compound  space group  system  method  density of electronic states g(E) within roughly 0.4 eV on either side of the Fermi level [states/eV per atom]
orthorhombic TaWMoP₃  Pmm2  neutral V_Ta defect (site 2 of 2), 48-atom cell  DFT (PBEsol)  0.380